DFT results

Mg3Ag6Ga2 [C2/m] by DFT-r2SCAN => principal component of the electric field gradient at the gallium site 5.59 ×10²¹ V/m², η_Q(Ga) 0.41, Ga NQCC (absolute value) 23.1 MHz, frequency of the uppermost Ga NQR line 11.9 MHz
C8H24AlGe2P [P-1] by r2SCAN+rVV10 => principal component of the electric field gradient at the aluminum site -5.75 ×10²¹ V/m², η_Q(Al) 0.71, Al NQCC (absolute value) 20.4 MHz, frequency of the uppermost Al NQR line 5.66 MHz, principal component of the electric field gradient at the phosphorus site -5.84 ×10²¹ V/m², η_Q(P) 0.74
YCo4B4 [P42/n] by DFT-r2SCAN => principal component of the electric field gradient at the boron site 1.23 ×10²¹ V/m², η_Q(B) 0.47, B NQCC (absolute value) 1.20 MHz, frequency of the uppermost B NQR line 0.623 MHz
BiMn4Se8 [R-3m] by r2SCAN+rVV10 => principal component of the electric field gradient at the bismuth site -2.78 ×10²¹ V/m², η_Q(Bi) 0.00, Bi NQCC (absolute value) 28.3 MHz, frequency of the uppermost Bi NQR line 4.72 MHz
Rb3Na2CuP2 [P63/mmc] by r2SCAN+rVV10 => principal component of the electric field gradient at the sodium site 1.80 ×10²¹ V/m², η_Q(Na) 0.00, Na NQCC (absolute value) 4.52 MHz, frequency of the uppermost Na NQR line 2.26 MHz, principal component of the electric field gradient at the copper site -12.1 ×10²¹ V/m², η_Q(Cu) 0.00
CsRbSiTe2S [C2/m] by r2SCAN+rVV10 => principal component of the electric field gradient at the cesium site 7.40 ×10²¹ V/m², η_Q(Cs) 0.69, Cs NQCC (absolute value) 0.613 MHz, frequency of the uppermost Cs NQR line 0.125 MHz, principal component of the electric field gradient at the rubidium site 3.12 ×10²¹ V/m², η_Q(Rb) 0.25
RbIO2Cl2 [Cmcm] by r2SCAN+rVV10 => principal component of the electric field gradient at the rubidium site 8.60 ×10²¹ V/m², η_Q(Rb) 0.32, Rb NQCC (absolute value) 27.8 MHz, frequency of the uppermost Rb NQR line 14.1 MHz, principal component of the electric field gradient at the iodine site -53.0 ×10²¹ V/m², η_Q(I) 0.44
ZnInGaSeS3 [P1] by DFT-r2SCAN => principal component of the electric field gradient at the zinc site 0.79 ×10²¹ V/m², η_Q(Zn) 0.23, Zn NQCC (absolute value) 2.33 MHz, frequency of the uppermost Zn NQR line 0.690 MHz, principal component of the electric field gradient at the indium site -1.58 ×10²¹ V/m², η_Q(In) 0.86